Computed values

formula, symmetry, system, functional, result
Ag2SiS3, P21/c, -, r²SCAN, average QTAIM charge of Ag 0.45 e; average QTAIM charge of Si 2.67 e; average QTAIM charge of S -1.19 e
AgZn2, Cmcm, -, r²SCAN, electric field gradient (EFG) Vzz at silver nuclei -2.15 ×10²¹ V/m²; ηQ(Ag) 0.34; electric field gradient (EFG) Vzz at zinc nuclei 1.17 ×10²¹ V/m²; ηQ(Zn) 0.05; magnitude of CQ(Zn) 3.46 MHz; highest Zn NQR frequency 1.04 MHz
ordered Mg0.8Zn0.2O, C2/m, n-type conduction, HSE06 + SOC, thermopower at 900 K for a doping level of 1e+18 cm⁻³ -500 μV/K; thermopower at 900 K for a doping level of 1e+19 cm⁻³ -304 μV/K; thermopower at 900 K for a doping level of 1e+20 cm⁻³ -129 μV/K
Tl3InAt4, I4/mmm, -, HSE, calculated direct band gap 1.38 eV; calculated band gap including spin-orbit coupling 0.84 eV; calculated Eg^dir (with SOC) 0.84 eV